According to DFT-r2SCAN, Fr2PdC2 (space group P-3m1) has an electron mass (in the ab plane) of 0.85 m_e and an electron mass (along c) of 0.26 m_e.

At the r2SCAN+U level, NaCr3O8 (space group C2/m, No. 12) shows an electron mass (along b) of 2.7 m_e, an electron mass (at 30° from c) of 4.4 m_e and an electron mass (at 30° from the normal to the bc plane) of 14 m_e.

At the DFT-r2SCAN level, Ag2ScF5 (space group Pnma, No. 62) shows an electron mass (along a) of 0.52 m_e, an electron mass (along b) of 0.54 m_e and an electron mass (along c) of 0.57 m_e.

At the DFT-r2SCAN level, Pa3NpN7 (space group Cmcm, No. 63) shows an electron mass (along c) of 2.1 m_e, an electron mass (along b) of 3.5 m_e and an electron mass (along a) of 6.3 m_e.

According to r2SCAN+rVV10, NaAg3Cl4 (space group I-42m, No. 121) has an electron mass (in the ab plane) of 0.30 m_e and an electron mass (along c) of 0.41 m_e.

According to DFT-r2SCAN, Eu2BN2Br (space group R-3m) has an electron mass (in the ab plane) of 0.47 m_e and an electron mass (along c) of 0.76 m_e.

According to r2SCAN+rVV10, C11H12N2O3S (space group P-1, No. 2) has an electron mass (at 9° from [110]) of 9.5 m_e and an electron mass (at 29° from [1−10]) of 24 m_e.

At the r2SCAN+U level, BaLa2Cr2TiO9 (space group Cmmm, No. 65) shows an electron mass (along c) of 1.3 m_e.

According to r2SCAN+rVV10, Sr7Br2Cl12 (space group P-6, No. 174) has an electron mass (in the ab plane) of 0.55 m_e and an electron mass (along c) of 0.48 m_e.

At the r2SCAN+U level, NiInTeO6 (space group P42nm) shows an electron mass (in the ab plane) of 9.0 m_e and an electron mass (along c) of 1.3 m_e.

According to DFT-r2SCAN, YbBi2S4 (space group Pnma, No. 62) has an electron mass (along a) of 1.0 m_e, an electron mass (along b) of 1.2 m_e and an electron mass (along c) of 1.4 m_e.

At the r2SCAN+U level, Li3V5O8 (space group C2/m, No. 12) shows an electron mass (along b) of 0.30 m_e and an electron mass (along c) of 1.7 m_e.

At the DFT-r2SCAN level, SrAgAlF6 (space group P-31c, No. 163) shows an electron mass (in the ab plane) of 0.58 m_e and an electron mass (along c) of 0.66 m_e.

According to DFT-r2SCAN, Sr2ScSbO6 (space group I4/m, No. 87) has an electron mass (in the ab plane) of 0.61 m_e and an electron mass (along c) of 0.65 m_e.

According to r2SCAN+U, CaFe2O4-type CaCo2O4 has an electron mass (along a) of 3.3 m_e, an electron mass (along c) of 3.8 m_e and an electron mass (along b) of 3.9 m_e.

According to DFT-r2SCAN, Bi3HfNbO9 (space group P2_1, No. 4) has an electron mass (along b) of 0.55 m_e, an electron mass (at 4° from a) of 0.68 m_e and an electron mass (at 4° from the normal to the ab plane) of 2.8 m_e.

According to r2SCAN+U, Ca4MgNi3Si8O24 (space group C2, No. 5) has an electron mass (along b) of 31 m_e.

According to r2SCAN+U, Rb3U2O5F2 (space group Cmcm, No. 63) has an electron mass (along b) of 5.3 m_e, an electron mass (along c) of 8.3 m_e and an electron mass (along a) of 9.8 m_e.

According to r2SCAN+rVV10, CdAlBiTe (space group R3m, No. 160) has an electron mass (in the ab plane) of 0.033 m_e and an electron mass (along c) of 0.065 m_e.

At the r2SCAN+rVV10 level, Ag2HgSiTe3Se (space group Cm, No. 8) shows an electron mass (along b) of 0.10 m_e, an electron mass (at 16° from c) of 0.24 m_e and an electron mass (at 16° from the normal to the bc plane) of 0.26 m_e.

According to DFT-r2SCAN, SrMnN2 (space group P2_1/c, No. 14) has an electron mass (along c) of 0.88 m_e and an electron mass (along b) of 1.0 m_e.

At the r2SCAN+U level, CoRuF5 (space group C2/c, No. 15) shows an electron mass (normal to the bc plane) of 11 m_e.

At the DFT-r2SCAN level, Li3PmBi2S6 (space group C2/m, No. 12) shows an electron mass (at 3° from a) of 0.40 m_e, an electron mass (along b) of 0.43 m_e and an electron mass (at 3° from the normal to the ab plane) of 4.3 m_e.

At the DFT-r2SCAN level, SrLa2SnN4 (space group Cmcm, No. 63) shows an electron mass (along a) of 0.23 m_e, an electron mass (along c) of 0.32 m_e and an electron mass (along b) of 0.67 m_e.

At the r2SCAN+rVV10 level, C2H12Cl6N6Sn (space group C2/c, No. 15) shows an electron mass (at 17° from the normal to the bc plane) of 1.1 m_e, an electron mass (along b) of 1.4 m_e and an electron mass (at 17° from c) of 1.6 m_e.

At the r2SCAN+rVV10 level, La3InTe6 (space group Cmc21) shows an electron mass (along c) of 0.40 m_e, an electron mass (along b) of 0.91 m_e and an electron mass (along a) of 1.2 m_e.

According to DFT-r2SCAN, ScTa6Cl18 (space group R-3, No. 148) has an electron mass (in the ab plane) of 37 m_e and an electron mass (along c) of 9.1 m_e.

According to r2SCAN+rVV10, CsY2InS4 (space group P-6m2, No. 187) has an electron mass (in the ab plane) of 0.52 m_e.

According to r2SCAN+U, barium cobalt vanadate (space group I4_1/acd, No. 142) has an electron mass (in the ab plane) of 7.4 m_e and an electron mass (along c) of 8.1 m_e.

According to r2SCAN+U, ZnNiF6 (space group R-3, No. 148) has an electron mass (in the ab plane) of 5.5 m_e and an electron mass (along c) of 2.7 m_e.

According to DFT-r2SCAN, SrCa2F7 (space group Cm, No. 8) has an electron mass (along a) of 27 m_e.

According to DFT-r2SCAN, Li4(OH)3Br (space group P2_1/m, No. 11) has an electron mass (along a) of 0.49 m_e, an electron mass (along b) of 0.59 m_e and an electron mass (normal to the ab plane) of 0.61 m_e.